Simulation summary

We ran r2SCAN+rVV10 on In₄TeSe₂S (#8) and found that its unit-cell volume is 485.3 Å³ and its number of formula units Z is 2.

We ran DFT-PBEsol on Cu₄Ni (#12) (remark: doubtful: it relaxed to a cell whose proportions differ from the given one's by over 8%) and found that its unit-cell volume is 110.8 Å³ and its number of formula units Z is 2.

When CrTiHfN₃ (#107) is calculated with BLYP, the unit-cell volume (Z = 2) is 128.9 Å³ and the volume per atom is 10.74 Å³.

We ran r2SCAN+rVV10 on Rb₅Nb₄VO₁₅ (#75) and found that its unit-cell volume (25 atoms) is 383.2 Å³ and its volume per atom is 15.33 Å³.

We ran PET-OMAD-S (machine-learned potential) on CdHgZn3Te5 (Cc) and found that its unit-cell volume is 1216 Å³ and its number of formula units Z is 4.

We ran PET-OMat-S+D3(BJ) (machine-learned potential) on Mg₃STe₂ (#44) and found that its unit-cell volume (Z = 2) is 346.7 Å³ and its volume per atom is 28.90 Å³.

We ran DFT-HSE06 on ScGaO3 (P63cm) and found that its unit-cell volume (Z = 6) is 325.8 Å³ and its volume per atom is 10.86 Å³.

We ran DFT-PBEsol on GaBAsSb (#156) and found that its unit-cell volume is 243.7 Å³ and its number of atoms in the cell is 12.

When MnTiO₃ (#62) is calculated with r2SCAN+U, the unit-cell volume (20 atoms) is 206.8 Å³ and the volume per atom is 10.34 Å³.

When Ge₂Sb₂S₅ (#8) is calculated with DFT-PBEsol, the unit-cell volume (18 atoms) is 402.3 Å³.

When HfTiAg (I4mm) is calculated with DFT-PBEsol, the unit-cell volume (Z = 2) is 109.2 Å³.

When HfHg (#74) is calculated with DFT-r2SCAN, the unit-cell volume (8 atoms) is 168.6 Å³.

We ran r2SCAN+D3(BJ)-ATM on TiZn₂Si (#123) and found that its unit-cell volume is 55.37 Å³ and its number of formula units Z is 1.

When Sc₈CoGa₂ (#12) is calculated with DFT-r2SCAN, the unit-cell volume (Z = 4) is 914.3 Å³.

We ran MACE-MPA-0+D3(BJ) (machine-learned potential) on CsBaClBr₂ (#123) and found that its unit-cell volume (Z = 1) is 234.8 Å³.

When SnSi5C6 (P3m1) is calculated with DFT (LDA), the unit-cell volume (Z = 1) is 132.8 Å³.

When TiIrCuAl₅ (#156) is calculated with PET-OMAD-S (machine-learned potential), the unit-cell volume is 121.8 Å³ and the number of formula units Z is 1.

When Ga₇P₅As₂ (#160) is calculated with GFN1-xTB (tight binding), the unit-cell volume (hexagonal axes, Z = 3) is 961.1 Å³ and the volume per atom is 22.88 Å³.

We ran MACE-MPA-0 (machine-learned potential) on Al₅InN₆ (#10) and found that its unit-cell volume (Z = 1) is 111.4 Å³ and its volume per atom is 9.286 Å³.

When YAu4Zn3 (R-3m) is calculated with DFT-PBEsol, the unit-cell volume (hexagonal axes) is 420.3 Å³ and the number of formula units Z is 3.

When Ni₄GeP (#62) is calculated with DFT-r2SCAN, the unit-cell volume (Z = 4) is 273.1 Å³.

When B11 TiAu (P4/nmm) is calculated with MACE-MPA-0 (machine-learned potential), the unit-cell volume (Z = 2) is 67.37 Å³.

When CsYZnSe₃ (#63) is calculated with DFT-PBE, the unit-cell volume is 749.8 Å³ and the number of formula units Z is 4.

When Ni8Si2As (Immm) is calculated with DFT-r2SCAN, the unit-cell volume (Z = 2) is 243.8 Å³ and the volume per atom is 11.08 Å³.